Formula; Space group; Method; Magnetic moment [μB per formula unit]
Mg3SbBr3; Pm-3m; r²SCAN+rVV10; 0.00
PtSnS2; P1; r²SCAN+rVV10; 0.00
SrCe4S8; C2/m; r²SCAN+rVV10; 0.00
Hg7Cd24RuTe32; P-43m; r²SCAN+rVV10; 0.00